LaPt₂Zn₃ (space group C2/m, no. 12) | r2SCAN | states at Fermi level with spin-orbit coupling 0.41 per eV per atom | cohesive energy with spin-orbit coupling 3.82 eV/atom
BiSCl (space group Pnma, no. 62) | r²SCAN shifted to the HSE06 gap + spin-orbit coupling | computed onset above band gap 0.27 eV | onset of direct absorption at 10 per μm 2.65 eV | direct absorption at 589 nm 0.61 per μm | efficiency of an ideal solar cell 0.5 μm thick by direct absorption 18.0 %
Y₁₆Mg₃Rh₄Al (space group R3m, no. 160) | r2SCAN | field gradient Vzz (Mg) -0.20 ×10²¹ V/m² | field gradient's asymmetry (Mg) 0.85 | quadrupole coupling size (Mg) 0.962 MHz | highest NQR line (Mg) 0.261 MHz | field gradient Vzz (Al) 0.21 ×10²¹ V/m² | field gradient's asymmetry (Al) 0.00
Rb3BaBi(P2O7)2 (space group P21) | r2SCAN | computed band gap 5.4 eV
Sr₄NiGa₃ (space group Pmm2, no. 25) | r2SCAN | shear modulus 15.6 GPa | Young's modulus 40.3 GPa | Poisson ratio 0.29 | density 4.29 g/cm³ | hydrostatic bulk modulus 30.5 GPa | universal anisotropy index 1.5
CaScCu₂Pb₂ (space group P-3m1, no. 164), biaxial ε∥ = +1.5%, (0001) plane | r2SCAN | lowest optical phonon at the zone centre (negative if imaginary) 60.04 cm⁻¹
Cs₂PbCd₂S₄ (space group C2/m, no. 12) | r²SCAN+rVV10 | field gradient Vzz (Cd) -7.71 ×10²¹ V/m² | field gradient's asymmetry (Cd) 0.84
MgZrAg, (110) film, about 12 Å thick (on the ordered crystal's own axes) | HSE06 | density of states within about 0.2 eV of the Fermi level 0.580 states/eV per atom
Sr₂FeH₆ (space group Fm-3m, no. 225) | r2SCAN | gap slope with pressure 11.3 meV/GPa | computed gap slope with log volume -0.62 eV | computed least direct gap slope with log volume -1.04 eV | hydrostatic bulk modulus 55.0 GPa
MgPd(110) [Pm-3m]/Ge(110) [Fd-3m] interface | r²SCAN+rVV10 with HSE06 band edges (remark: this method failed a lab check: a barrier's change between two metals on one substrate) | electron barrier 0.644 eV | hole barrier 0.0270 eV
RbCr₃O₈ (space group C2/m, no. 12) | HSE06 | computed least direct gap 3.25 eV
Zn2Cd2Se2TeS (space group P1) | PBEsol (remark: without LO-TO splitting) | top optical phonon 290 cm⁻¹
Ba₃O(O₂)₂ (space group I4/mmm, no. 139) | r2SCAN | energy of formation -2.2 eV per atom
ScAsSeTe₂ (space group R-3m, no. 166) | HSE06+D3(BJ) (remark: doubtful: it includes the strain energy of another functional's geometry) | energy of formation -0.8 eV per atom
SnS0.1Se0.9 (space group Pnma), random alloy | r²SCAN+rVV10 | volume 27 Å³ per atom
SnS2 (space group I4/mcm) | r²SCAN+SOC | energy of formation -0.2 eV per atom [experiment: SnS2 (P-3m1): formation enthalpy = -167.4 kJ/mol (298 K)]